Mg3In6Sn2 (P1) was studied in r2SCAN meta-GGA, where its occupation n_5p per Sn atom equals 2.7 and its Sn 5p-band center vs. E_F (occupied states) equals -2.90 eV. Within r2SCAN meta-GGA, CrCo₃Ni₂ (C2/m) is found to have an occupation n_3d per Cr atom of 5.0, a Cr 3d-band center vs. E_F (occupied states) of -2.86 eV, an occupation n_3d per Co atom of 7.8, a Co 3d-band center vs. E_F (occupied states) of -2.90 eV, an occupation n_3d per Ni atom of 8.8 and a Ni 3d-band center vs. E_F (occupied states) of -2.39 eV. Within r2SCAN meta-GGA, Y2MgAu3Ga4 (P-4m2) is found to have an occupation n_4d per Y atom of 2.0, an Y 4d-band center vs. E_F (occupied states) of -2.32 eV, an occupation n_5d per Au atom of 9.5, an Au 5d-band center vs. E_F (occupied states) of -5.37 eV, an occupation n_4s per Ga atom of 1.3 and a Ga 4s-band center vs. E_F (occupied states) of -6.73 eV. Y2CuGa2Ge (P-6m2) was studied in r2SCAN meta-GGA, where its occupation n_4d per Y atom equals 2.0, its Y 4d-band center vs. E_F (occupied states) equals -2.20 eV, its occupation n_3d per Cu atom equals 9.7, its Cu 3d-band center vs. E_F (occupied states) equals -3.35 eV, its occupation n_4s per Ga atom equals 0.9 and its Ga 4s-band center vs. E_F (occupied states) equals -7.34 eV. Within r2SCAN meta-GGA, calcite-type indium borate (R3̄c) is found to have an occupation n_2p per O atom of 4.9 and an O 2p-band center vs. VBM (occupied states) of -2.78 eV. Within r2SCAN meta-GGA, Hf₂Ni₆Ge (P3̄m1) is found to have an occupation n_4p per Ge atom of 3.2 and a Ge 4p-band center vs. E_F (occupied states) of -4.68 eV. Ta5GaSi2 (I4/mcm) was studied in r2SCAN meta-GGA, where its occupation n_5d per Ta atom equals 4.1, its Ta 5d-band center vs. E_F (occupied states) equals -2.61 eV, its occupation n_4s per Ga atom equals 1.1, its Ga 4s-band center vs. E_F (occupied states) equals -7.58 eV, its occupation n_4p per Ga atom equals 2.5 and its Ga 4p-band center vs. E_F (occupied states) equals -3.18 eV. Within r2SCAN meta-GGA, BABF (P6̄2c) is found to have an occupation n_2p per O atom of 5.1, an O 2p-band center vs. VBM (occupied states) of -2.09 eV, an occupation n_2p per F atom of 5.7 and a F 2p-band center vs. VBM (occupied states) of -2.72 eV. Ti₈Ta (I4/mmm) was studied in r2SCAN meta-GGA, where its occupation n_3d per Ti atom equals 2.9, its Ti 3d-band center vs. E_F (occupied states) equals -1.25 eV, its occupation n_5d per Ta atom equals 4.3 and its Ta 5d-band center vs. E_F (occupied states) equals -1.72 eV. Within r2SCAN meta-GGA, CaY3Ru (C2/m) is found to have an occupation n_4d per Y atom of 2.0, an Y 4d-band center vs. E_F (occupied states) of -1.53 eV, an occupation n_4d per Ru atom of 7.6 and a Ru 4d-band center vs. E_F (occupied states) of -2.05 eV. Within r2SCAN+rVV10, HgHI (C2) is found to have an occupation n_5d per Hg atom of 10, a Hg 5d-band center vs. VBM (occupied states) of -5.76 eV, an occupation n_1s per H atom of 1.0, a H 1s-band center vs. VBM (occupied states) of -4.62 eV, an occupation n_5p per I atom of 5.5 and an I 5p-band center vs. VBM (occupied states) of -1.49 eV. GaAlN₂ (Pmc2₁) was studied in r2SCAN meta-GGA, where its occupation n_4s per Ga atom equals 0.7, its Ga 4s-band center vs. VBM (occupied states) equals -6.94 eV, its occupation n_4p per Ga atom equals 0.9, its Ga 4p-band center vs. VBM (occupied states) equals -2.92 eV, its occupation n_3p per Al atom equals 0.8 and its Al 3p-band center vs. VBM (occupied states) equals -3.06 eV.